Simulation summary

[rVV10] siderite (FeCO3) (space group No. 167): volume of the conventional unit cell (hexagonal axes, 30 atoms) = 295.8 Å³
[DFT (r2SCAN)] tetragonal MgIn (space group No. 88): volume of the conventional unit cell (32 atoms) = 767.7 Å³
[r²SCAN+U] monoclinic Zn2Ni2O5 (space group No. 8): volume of the conventional unit cell = 1417 Å³, number of formula units Z = 16
[PBE0] tetragonal ScCu2 (space group No. 139): volume of the conventional unit cell (6 atoms) = 91.20 Å³
[SevenNet-l3i5 (machine-learned potential)] Ni3Si (space group Pm-3m): volume of the conventional unit cell (4 atoms) = 42.75 Å³, volume per atom = 10.69 Å³
[DFT (PBEsol)] CoNiGe2 (space group Pmn21): volume of the conventional unit cell (Z = 2) = 103.1 Å³
[PBE+U] rhombohedral Gd2Fe14Al3 (space group No. 166): volume of the conventional unit cell (hexagonal axes) = 790.6 Å³, number of formula units Z = 3
[DFT (r2SCAN)] tetragonal Ni6GaGe (space group No. 123): volume of the conventional unit cell = 88.48 Å³, number of atoms in the cell = 8
[DFT (r2SCAN)] PbHgSe2 (space group P3m1): volume of the conventional unit cell (Z = 1) = 120.7 Å³, volume per atom = 30.18 Å³
[DFT (r2SCAN)] Al3NAs2 (space group I-4m2): volume of the conventional unit cell = 212.5 Å³, number of atoms in the cell = 12, volume per atom = 17.71 Å³
[PBEsol+D3] rhombohedral Cd2BiSbO6 (space group No. 148): volume of the conventional unit cell (hexagonal axes, 30 atoms) = 415.0 Å³, volume per atom = 13.83 Å³
[DFT (r2SCAN)] monoclinic TbHoSi2O7 (space group No. 5): volume of the conventional unit cell = 286.0 Å³, number of atoms in the cell = 22
[PET-OMat-S (machine-learned potential)] cubic MgPtIn (space group No. 216): volume of the conventional unit cell (12 atoms) = 260.1 Å³
[PET-OMAD-S (machine-learned potential)] cubic LiInCu4 (space group No. 216): volume of the conventional unit cell = 327.2 Å³, number of atoms in the cell = 24
[DFT (PBEsol)] trigonal RuCo2 (space group No. 164) (remark: not the ground state): volume of the conventional unit cell (Z = 1) = 34.46 Å³
[hybrid DFT (HSE06)] monoclinic CoWMo6 (space group No. 12) (remark: not the ground state): volume of the conventional unit cell = 241.7 Å³, number of formula units Z = 2